Computed values

| Crystal | Symmetry | Case | Theory | Remark | Result |
|---|---|---|---|---|---|
| CsBrF6 | R-3 | electron transport | r2SCAN + spin-orbit coupling | The electrons are so heavy that they may hop rather than move in bands, which the calculation assumes | (S²σ/τ)_max at T = 300 K 7.7 ×10¹⁰ W/(m K² s); (S²σ/τ)_max at T = 600 K 5.3 ×10¹⁰ W/(m K² s); (S²σ/τ)_max at T = 900 K 3.9 ×10¹⁰ W/(m K² s) |
| ZnRuHf2 | P4/mmm | - | r2SCAN meta-GGA | - | first-neighbor distance r(Hf–Ru) 2.80 Å; first-neighbor distance r(Hf–Zn) 2.85 Å |